Q: What does r2SCAN+U give for MnRhO₄ in No. 65?
A: The net magnetization is 0.35 μ_B/atom.

Task: estimate the HSE06 hybrid DFT result for Cs₂UO₄ (cesium monouranate) in No. 139.
Answer: HSE06 Young's modulus 54 GPa, shear elastic modulus 22 GPa, bulk modulus 36 GPa, G_min 9.3 GPa and theoretical lower limit of the thermal conductivity 0.5 W/mK

Q: What does r2SCAN+SOC give for a neutral Cd-on-Te antisite (Cd_Te) (site 3 of 3) in ordered PbCd₃Se₂.₅Te₁.₅ in No. 1 (32-atom cell, from the pure elements) (remark: doubtful: it includes the strain energy of another functional's geometry)?
A: The E_form is 2.67 eV.

Q: What does r2SCAN+SOC give for Li₄CrTaO₆ in No. 5?
A: The magnetocrystalline anisotropy coefficient is 0.0076 MJ/m³.

Q: What does r2SCAN meta-GGA give for MgAl2TeS6 in C2/c?
A: The size of the Al NMR quadrupolar coupling C_Q is 6.47 MHz, the highest-frequency Al NQR line is 1.93 MHz, the Te-site V_zz is 16.4 ×10²¹ V/m² and the asymmetry parameter η of the Te EFG tensor is 0.62.

Task: estimate the r2SCAN meta-GGA result for Tl2CdTe2 in P21/c.
Answer: density 7.39 g/cc, E_compound − E_competing phases 30 meV/atom and cohesive energy E_c 2.37 eV per atom

Task: estimate the G0W0@HSE06 result for Cu₂ZnO₄ in No. 227 (start: HSE06).
Answer: bandgap from single-shot GW on top of HSE06 2.26 eV, smallest same-spin direct gap from G0W0 on top of HSE06 2.74 eV, CBM spin splitting ΔE_CBM (G₀W₀/HSE06) 2.82 eV and splitting between majority- and minority-spin valence band edges in HSE06-based G0W0 0.00 eV

Task: estimate the r2SCAN meta-GGA result for BaAgSeF in No. 129.
Answer: phonon free energy F_ph(50 K) 22 meV/atom, phonon free energy F_ph(100 K) 16 meV/atom, phonon free energy F_ph(200 K) -11 meV/atom, phonon free energy F_ph(298 K) -49 meV/atom, phonon free energy F_ph(600 K) -209 meV/atom and phonon free energy F_ph(1000 K) -481 meV/atom

Q: What does r2SCAN meta-GGA give for Lu₅In₃O in No. 140?
A: The orbital-resolved DOS at E_F for Lu 5d (eV⁻¹ per Lu atom) is 0.32, the orbital-resolved DOS at E_F for Lu 4f (eV⁻¹ per Lu atom) is 0.001, the orbital-resolved DOS at E_F for In 5s (eV⁻¹ per In atom) is 0.005, the orbital-resolved DOS at E_F for In 5p (eV⁻¹ per In atom) is 0.12 and the orbital-resolved DOS at E_F for O 2p (eV⁻¹ per O atom) is 0.023.

Task: estimate the r2SCAN+rVV10 shifted to the HSE06 gap result for HgGa₂Se₃S in No. 1.
Answer: zero-frequency electronic refractive index 2.66, clamped-ion dielectric permittivity ε(∞) 7.06, refractive index at 589 nm 3.00, birefringence Δn at long wavelengths 0.066, birefringence at 589 nm 0.193 and optical absorption edge at 1 μm⁻¹ (direct transitions only) 2.11 eV

Task: estimate the r2SCAN meta-GGA result for Sr₃Cu₂O₆ in No. 139.
Answer: Cu-site V_zz 2.29 ×10²¹ V/m², asymmetry parameter η of the Cu EFG tensor 0.07, size of the Cu NMR quadrupolar coupling C_Q 12.2 MHz and highest-frequency Cu NQR line 6.10 MHz

Q: What does r2SCAN meta-GGA give for ordered SrPt₂Ga₀.₅Al₁.₅ in No. 115?
A: The ħω_p (intraband, unscreened) is 4.93 eV, the smallest principal Drude plasma energy ħω_p is 3.31 eV, the lowest plasmon energy ħω_pl is 12.23 eV, the −Re(ε)/Im(ε) at a wavelength of 633 nm is 0.80, the solar absorptivity of the opaque material is 31 % and the daylight transmission at 10 nm thickness is 34 %.

Q: What does optB86b-vdW give for MgNi₂Ga in No. 221 (remark: doubtful: it includes the strain energy of another functional's geometry)?
A: The relative energy E_rel (reference: Fm-3m ordering) is 8.704 meV/atom.

Task: estimate the HSE06 hybrid DFT result for CoScF₅ in No. 15.
Answer: calculated minimum direct band gap 5.35 eV

Q: What does r2SCAN+rVV10 shifted to the HSE06 gap give for C₁₂H₁₂N₂O₂S in No. 2?
A: The optical absorption edge at 1 μm⁻¹ (direct transitions only) is 2.89 eV, the calculated onset–gap separation (E_onset − E_gap) is 0.15 eV, the optical absorption edge at 10 μm⁻¹ (direct transitions only) is 3.02 eV, the direct-transition absorption coefficient α(589 nm) is 0.00 per μm and the theoretical maximum power conversion efficiency of a 0.5 μm thick solar cell from direct absorption is 5.5 %.

Task: estimate the r2SCAN+U result for MgMn₄Si₈O₂₂ in No. 1.
Answer: hole effective density of states (Nv) at 300 K 2.7e+20 cm⁻³, splitting between the top valence band and the next same-spin band 1.03 eV and magnitude of the VBM offset between spin channels 0.59 eV

Q: What does r2SCAN meta-GGA give for FeNi₂Cu in No. 139?
A: The bulk modulus is 197 GPa.

Task: estimate the r2SCAN meta-GGA result for NiAs-type RhBi in P63/mmc.
Answer: absorption cross section per unit volume of a small sphere in water from 400 to 700 nm 18 μm²/μm³ and absorption cross section per unit volume of a small sphere in water from 700 to 1350 nm 4.9 μm²/μm³

Q: What does optB88-vdW give for Zr4Cu3Ni5Sn4 in P-43m (on the lattice of Zr4Ni5Ag3Sn4)?
A: The D(E) averaged from about 0.4 eV below to about 0.4 eV above E_F is 0.385 states/eV per atom.

Q: What does r2SCAN meta-GGA give for Y2Sc3O7 in C2/m?
A: The smallest principal value of ħω_p is 1.10 eV, the ω_p,mid/ω_p,max (principal values) is 0.49, the solar absorptance α_s (flat surface) is 73 %, the visible light transmittance of a film 10 nm thick is 93 %, the −Re(ε)/Im(ε) at a wavelength of 633 nm is 0.00 and the reflectivity R(λ = 633 nm) is 16 %.

Task: estimate the B3LYP result for CeTaN3 in Pnma.
Answer: volume 12.8 A^3/atom

Q: What does r2SCAN+rVV10 give for Si₁₂Sr₁₁.₁Al₉.₉Zr₉.₉O₃₂N₂₅.₁ glass (remark: a learned potential made the glass; this method failed its lab check; its conductivities tend to be low)?
A: The Allen-Feldman thermal conductivity at 300 K is 0.728 W/mK and the coefficient of thermal diffusivity at 300 K is 0.352 mm²/s.

Task: estimate the r2SCAN+U+rVV10 result for FeI2F2 in Cmmm.
Answer: magnitude of m_s(Fe) with SOC 3.60 μB and magnitude of m_s(I) with SOC 0.19 μB

Q: What does r2SCAN meta-GGA give for HfPd₇ in No. 225?
A: The net magnetization is 0.00 μ_B/atom.

Task: estimate the r2SCAN+rVV10 result for NaInPaBr₆ in No. 163.
Answer: Pa local moment 0.97 μB

Task: estimate the r2SCAN meta-GGA result for YSc4Cu5 in P4/mmm.
Answer: real dielectric function ε_1(633 nm) -2.3 and imaginary relative permittivity (2nk) at 633 nm 7.6

Task: estimate the HSE06 hybrid DFT result for RbNaMoO₄ in No. 11.
Answer: calculated minimum direct band gap 6.03 eV and calculated fundamental gap including spin–orbit effects 6.02 eV

Q: What does PET-OMat-S (machine-learned potential) give for HfCuAl5 in P4/mmm?
A: The minimum optical phonon frequency ω_min at the Γ point (imaginary modes negative) is 120.3 cm⁻¹.

Q: What does r2SCAN meta-GGA give for Y₂Ir₆B in No. 225?
A: The density is 16.15 g/cc, the E_compound − E_competing phases is -9 meV/atom, the cohesive energy E_c is 7.06 eV per atom and the density of states at the Fermi energy is 0.40 per eV per atom.

Q: What does r2SCAN meta-GGA give for YTi2Rh3 in P4/mmm (on the lattice of YHf2Rh3)?
A: The mean nearest-neighbour distance is 2.768 angstrom and the mean Ti-site bond distance (CN = 8) is 2.725 angstrom.

Q: What does r2SCAN+U give for KLi6WO6 in R-3m?
A: The average tungsten spin moment with its induced spin polarisation included is 1 μB.

Task: estimate the r2SCAN meta-GGA result for Tb₂SiO₄Se in No. 57 (remark: without LO-TO splitting).
Answer: highest optical phonon frequency at Γ 975 cm⁻¹